DFT results

We ran DFT (r2SCAN) on Sc6SnAs3P2 in C2/m and found that its volume of the conventional unit cell is 496.8 Å³ and its number of atoms in the cell is 24.
When the magnesium iron oxide Mg7Fe3O10 in P4/mmm is calculated with r2SCAN+U, the cell volume V (20 atoms) is 192.0 Å³.
We ran DFT-PBE on LaScAl2O6 in R32 and found that its unit cell volume (hexagonal axes, 30 atoms) is 314.3 Å³ and its volume per atom is 10.48 Å³.
We ran PET-OMat-S (machine-learned potential) on the tantalum nitride Ta4N3 in Fmmm and found that its volume of the unit cell is 335.6 Å³ and its number of atoms in the cell is 28.
When ordered Al1.5In0.5S3 in Cm is calculated with r2SCAN+D4, the unit cell volume is 502.7 Å³ and the number of atoms in the cell is 20.
We ran hybrid DFT (HSE06) on K2AuI2Br3 in P1 and found that its cell volume V (Z = 1) is 317.0 Å³.
When the rubidium platinum sulfide RbPt2S3 in R-3m is calculated with DFT (r2SCAN), the unit-cell volume (hexagonal axes, Z = 6) is 880.9 Å³.
We ran DFT (r2SCAN) on the lanthanum scandium fluoride LaScF6 in Fm-3m and found that its unit cell volume is 660.5 Å³ and its number of formula units Z is 4.
We ran DFT (r2SCAN) on NaAc(TeO3)2 in C2/c and found that its unit-cell volume is 709.2 Å³ and its number of formula units Z is 4.
When BaPtRhO6 in P312 is calculated with DFT (r2SCAN), the unit cell volume is 136.3 Å³ and the number of formula units Z is 1.
We ran r2SCAN+rVV10 on TlBr2I in C2/m and found that its unit cell volume (Z = 2) is 284.1 Å³.
When Ba5Sr5Bi6 in Amm2 is calculated with r2SCAN+rVV10, the unit-cell volume (32 atoms) is 1305 Å³.
We ran PET-OMAD-S (machine-learned potential) on intermetallic Ag2AuAl in P4/mmm and found that its cell volume V is 65.12 Å³ and its number of formula units Z is 1.
We ran r2SCAN+rVV10 on Hg3MoO4 in P2/c and found that its volume of the unit cell (Z = 2) is 276.0 Å³.
When the tin titanium telluride Sn2TiTe6 in P-3m1 is calculated with optB88-vdW, the unit cell volume is 289.7 Å³ and the number of atoms in the cell is 9.
We ran SevenNet-0 (machine-learned potential) on PbTiS3 in P4mm and found that its conventional cell volume (5 atoms) is 123.3 Å³.
We ran WC on NaBaPdH3 in P63/mmc and found that its cell volume (12 atoms) is 188.9 Å³ and its volume per atom is 15.74 Å³.
When intermetallic NiIn2SnBi in P3m1 is calculated with DFT-PBEsol, the cell volume V (5 atoms) is 120.7 Å³ and the volume per atom is 24.13 Å³.
We ran MACE-MPA-0 (machine-learned potential) on ZnSiBiSb in I212121 and found that its unit cell volume is 475.5 Å³ and its number of atoms in the cell is 16.
When AuAgGa2 in Cmcm is calculated with hybrid DFT (HSE06), the unit cell volume (Z = 4) is 282.6 Å³ and the volume per atom is 17.66 Å³.
When the vanadium oxide VO2 in I4/m is calculated with DFT-PBEsol, the unit-cell volume is 280.4 Å³, the number of formula units Z is 8 and the volume per atom is 11.68 Å³.
We ran DFT (r2SCAN) on Ca4SiO2 in P2/m and found that its unit cell volume is 1319 Å³, its number of atoms in the cell is 70 and its volume per atom is 18.84 Å³.
When Nb2GaC MAX phase in P63/mmc is calculated with PET-OMat-S (machine-learned potential), the unit cell volume is 118.2 Å³ and the number of atoms in the cell is 8.
We ran r2SCAN+U on the copper magnesium nickel oxide CuMg6Ni11O18 in P1 and found that its conventional cell volume is 662.4 Å³, its number of atoms in the cell is 72 and its volume per atom is 9.200 Å³.